Computed values

GaNiMg2 (space group F-43m, #216) | DFT (r2SCAN) | unit cell volume (16 atoms): 242.1 Å³ | volume per atom: 15.13 Å³
ScLaSe2 (space group R3m, #160) | hybrid DFT (HSE06) | unit cell volume (hexagonal axes, 12 atoms): 289.6 Å³
C8H12O4 (space group P-1) | HSE06+D3(BJ) | unit-cell volume (24 atoms): 195.8 Å³
Pd5NiSi3 (space group I-4m2, #119) | DFT (PBEsol) | unit-cell volume: 262.8 Å³ | number of atoms in the cell: 18
hexaiodobenzene (C6I6) | rVV10 | unit cell volume (Z = 2): 599.8 Å³ | volume per atom: 24.99 Å³
ordered Mg0.75Zn0.25S (space group P4/mmm, #123) | DFT-LDA | volume of the conventional unit cell (8 atoms): 132.2 Å³
RhClBr2 (space group C2/m, #12) | r²SCAN+D3(BJ) | unit-cell volume: 398.0 Å³ | number of formula units Z: 4
Fe3CoNi2Ge2 (space group Fmmm) | DFT (PBEsol) | unit cell volume: 359.8 Å³ | number of formula units Z: 4
HfMoCN (space group P3m1) | DFT (PBEsol) | volume of the conventional unit cell (Z = 1): 43.81 Å³ | volume per atom: 10.95 Å³
WNbO5 (space group I4mm, #107) | PET-OMAD-S (machine-learned potential) | conventional cell volume (14 atoms): 256.3 Å³ | volume per atom: 18.31 Å³
Sn3Zr5O (space group P6_3/mcm, #193) | DFT (r2SCAN) | conventional cell volume (18 atoms): 355.5 Å³
Zr2GeO2 (space group I4/mmm, #139) | DFT (r2SCAN) | volume of the unit cell: 147.1 Å³ | number of atoms in the cell: 10